DFT results

rhombohedral Rb2Na2HgAs2 [R-3m]; r2SCAN+rVV10; distance to the next valence band: 0.00 eV
rhombohedral Cd3Hg2S5 [R3m]; Stillinger-Weber (force field) (remark: without LO-TO splitting); highest zone-center phonon: 378 cm⁻¹
Mg14ZrZn [P-6m2]; DFT-r2SCAN; width of hyperbolic range: 0.00 eV; mean interband ε2 from 800 to 2500 nm: 75
trigonal MgYCuAsP [P3m1], (1,1) superlattice; MS-B86bl; electron effective mass: 0.50 electron masses
orthorhombic Mg3CdO4 [Cmmm]; DFT-r2SCAN; electronic permittivity: 3.54; ionic permittivity: 10.0; refractive index: 1.88; birefringence: 0.010; reflectance below the gap: 0.094; electronic polarisability: 9.06 Å³ per formula unit
hexagonal Mg2PdGa3 [P6_3/mmc]; DFT-r2SCAN (remark: metallic, and in good metals electrons carry most of the heat); bulk over shear modulus: 2.39; longitudinal sound speed: 4.80 km/s; transverse sound speed: 2.49 km/s; mean sound speed: 2.78 km/s; Debye temperature: 324 K; minimum lattice thermal conductivity: 0.83 W/(m K)
monoclinic CaHClF2 [P2_1/m]; DFT-r2SCAN; electron density of states mass: 1.2 m_e; effective density of conduction states at 300 K: 3.4e+19 per cm³; distance to the next conduction band: 0.04 eV; hole mass: 1.8 m_e; hole density of states mass: 8.8 m_e; effective density of valence states at 300 K: 6.5e+20 per cm³
hexagonal Sc6FeBi2 [P-62m]; DFT-r2SCAN; unscreened plasma energy of free electrons: 1.71 eV; least unscreened plasma energy over polarisations: 1.66 eV; lowest plasmon: 14.52 eV; sunlight absorbed by an opaque piece: 51 %; daylight through a 10 nm film: 33 %; width of hyperbolic range: 0.00 eV
orthorhombic MgCuZn2 [Cmmm], at the lattice parameters of MgAgZn2; BEEF-vdW; calculated band gap: 0.00 eV
cubic Mg3HgS4 [P-43m], Na_Hg center; the study of a defect (r2SCAN, along one configuration coordinate); width of the defect's emission band at half its height, at 300 K: 0.43 eV; defect's Huang-Rhys factor: 17.5
La2YHfAs4 [P2/m]; r2SCAN+rVV10; permittivity at 633 nm (ε1): 11; permittivity at 633 nm (ε2): 9.1
orthorhombic TaRhGe [Pnma]; DFT-r2SCAN; formation energy: -0.59 eV per atom
tetragonal Cu2GaAlS4 [I-42m]; DFT-r2SCAN; mean phonon frequency (Cu): 120 cm-1; mean phonon frequency (Ga): 178 cm-1; mean phonon frequency (Al): 322 cm-1; mean phonon frequency (S): 284 cm-1
hexagonal Lu2In [P6_3/mmc]; DFT-r2SCAN; interband ε2 (0.5 eV): 23; interband ε2 (0.75 eV): 15; interband ε2 (1 eV): 23; interband ε2 (1.25 eV): 31; interband ε2 (1.5 eV): 36; interband ε2 (2 eV): 15
tetragonal NaIrBi [P4/nmm]; DFT-r2SCAN; density: 10.28 g/cm³; energy above competing phases: 178 meV/atom; cohesive energy: 3.57 eV/atom; states at Fermi level: 0.64 per eV per atom
tetragonal Ti2Pt2Cu2InAl [P-4m2]; MACE-MPA-0 (machine-learned potential); lowest optical phonon at the zone centre (negative if imaginary): 33.62 cm⁻¹
trigonal HfPt3S8 [P-3m1]; HISS+SOC; calculated band gap: 1.28 eV
tetragonal MgZnSi2As4 [I-4]; HSE06+SOC; undoped conductivity over relaxation time (900 K): 9.5e-05 ×10¹⁸ per Ω m s
hexagonal LaTiGe3 [P6_3/mmc]; DFT-r2SCAN; rms displacement along one axis at 0 K (La): 0.036 Å; rms displacement along one axis at 0 K (Ti): 0.041 Å; rms displacement along one axis at 0 K (Ge): 0.040 Å
Sm3Fe5O12 [Ia-3d]; DFT-r2SCAN; Curie temperature without 4f moments: 586 K; mean field temperature without 4f moments: 930 K; Curie Weiss temperature without 4f moments: -1040 K; spin wave stiffness: 863 meV Å²; exchange stiffness: 7.0 pJ/m
Fm-3m YN(100) on P4/nmm CaHI(001); r2SCAN+rVV10 with HSE06 band edges; valence offset (film less substrate): 2.33 eV; conduction offset (film less substrate): -0.52 eV
BaCa2Si3O9 [P-1], F on O's site, site 2i at 0.4 0.11 0.23; r2SCAN with HSE06 band edges; transition level above valence band (+1/-1): 4.88 eV; transition level below conduction band (+1/-1): 1.63 eV
tetragonal SrCuMnGe2 [I-4m2], +3% uniaxial deformation along [001], cell otherwise fixed; DFT-r2SCAN; density of states within about 0.2 eV of the Fermi level: 0.256 states/eV per atom; spin polarisation near the Fermi level: 36.99 %; largest spin moment on one atom: 3.961 μB; orbital moment of the most magnetic element: 0.012 μB; energy relative to the unstrained cell: 6.448 meV/atom; uniaxial stress, positive in tension: 3.413 GPa
cubic Hf3TiN [Pm-3m]; DFT-r2SCAN (remark: metallic, and in good metals electrons carry most of the heat); bulk over shear modulus: 1.69; longitudinal sound speed: 4.95 km/s; transverse sound speed: 2.85 km/s; mean sound speed: 3.16 km/s; Debye temperature: 363 K; minimum lattice thermal conductivity: 0.88 W/(m K)
orthorhombic MgSi2B12 [Pnma], In_Si center, direct coordinates 0.08 0.25 0.87, Wyckoff symbol 4c; DFT-HSE06; transition level above valence band (+1/0): 0.69 eV; transition level below conduction band (+1/0): 1.95 eV; transition level above valence band (0/-1): 1.34 eV; transition level below conduction band (0/-1): 1.30 eV
cubic MnNiPdAl [F-43m]; DFT-r2SCAN (remark: elastically unstable); elastic constant (C11): 155 GPa; elastic constant (C12): 161 GPa; elastic constant (C44): 97.8 GPa
monoclinic CaIn2SiO6 [Cc], -3.6% biaxial strain parallel to (001), zero out-of-plane strain; DFT-PBEsol (remark: doubtful); hole mass (harmonic mean over directions): 1.830 m_e
ZrNi3Si2 [P6/mmm]; DFT-r2SCAN; formation energy: -0.69 eV per atom
Cs10Te4Se [I4/m]; r2SCAN+rVV10; electrons per atom (filled shells, Se 4p): 5.4; band centre from the valence band top (filled shells, Se 4p): -0.29 eV
BaRh(PO4)2 [C2/m], at 300 K; DFT-r2SCAN; frequency below which heat is carried in 100 nm grains (50%): 106 cm-1; frequency below which heat is carried in 100 nm grains (90%): 391 cm-1
α-Hf2O(PO4)2, positive charge carriers (holes); r2SCAN+SOC; highest power factor over relaxation time (300 K): 10 ×10¹⁰ W/(m K² s); highest power factor over relaxation time (600 K): 19 ×10¹⁰ W/(m K² s); highest power factor over relaxation time (900 K): 20 ×10¹⁰ W/(m K² s)
tetragonal Ca4Cd3In [I4/mmm]; DFT-r2SCAN; interband ε2 (3 eV): 6.1; interband ε2 (5 eV): 3.0